crystal	symmetry	method	unit cell volume (Z = 2) [Å³]
Ca4Sb2O	#11	r2SCAN+rVV10	390.5